Within r²SCAN, ScZrTi (space group P3̄m1) is found to have a perceptual lightness L* of 81, a CIELAB a* (+ red, − green) of 0.00, a color parameter b* of 2 and a CIELAB chroma of 2.
Within r²SCAN, AgZn₂Al (space group Pmmm) is found to have a perceptual lightness L* of 92, a CIELAB a* (+ red, − green) of -2, a color parameter b* of 6 and a CIELAB chroma of 6.
FeIr₈ (space group I4/mmm) was studied in r²SCAN, where its perceptual lightness L* equals 89, its CIELAB a* (+ red, − green) equals 0.00, its color parameter b* equals 1 and its CIELAB chroma equals 1.
Within r²SCAN, Ti2Pt3Cu4 (space group C2/m) is found to have a perceptual lightness L* of 81, a CIELAB a* (+ red, − green) of 0.00, a color parameter b* of -1 and a CIELAB chroma of 1.